First-principles data

ordered AlAs0.5Sb0.5 (P-4m2), -2% (001) biaxial strain; rSCAN; volume 25.5 Å³ per atom